DFT results

formula & symmetry & theory & result \\
\hline
LTO La2NiO4 & - & r²SCAN+U & cell volume V (28 atoms) 382.2 Å³ \\
Lu3O4At & P4/mmm & r2SCAN meta-GGA & cell volume V (Z = 1) 140.3 Å³ \\
ZnGeSb2 & P-42c & r²SCAN+rVV10 & cell volume V (Z = 4) 449.1 Å³ \\
Hf3Sn & Pm-3n & DFT (PBEsol) & cell volume V (Z = 2) 168.1 Å³ \\
Zn2Mn3RuO8 & P-1 & r2SCAN meta-GGA & cell volume V 150.4 Å³; number of atoms in the cell 14 \\
Pt2PdNi4 & R3m & PET-OMat-S (machine-learned potential) & cell volume V (hexagonal axes) 275.3 Å³; number of atoms in the cell 21 \\
CdPbPSb & I212121 & r2SCAN meta-GGA & cell volume V 504.4 Å³; number of formula units Z 4 \\
YMgLa2 & Fm-3m & optB88-vdW & cell volume V (16 atoms) 517.0 Å³ \\